We ran r2SCAN+rVV10 on PaCl4F in I4/m and found that its mean Bader charge (Pa) is 2.80 e, its mean Bader charge (Cl) is -0.52 e and its mean Bader charge (F) is -0.73 e.

When K8(H6TeO6)(P8O24)·2H2O in P-1 is calculated with r2SCAN, the mean Bader charge (K) is 0.89 e, the mean Bader charge (H) is 0.63 e, the mean Bader charge (P) is 3.85 e, the mean Bader charge (Te) is 3.48 e and the mean Bader charge (O) is -1.49 e.